First-principles data

- MgGa2GeN4 (space group I-42m): MPB, on r²SCAN with the gap of HSE06 smallest distance between the centers of two waveguides for 532 nm light 757 nm